Calculated properties

At the DFT-r2SCAN level, CdZn4TeSe4 (Imm2, No. 44) shows a modulus of elasticity in shear of 25 GPa and a Young's modulus (Y) of 66 GPa.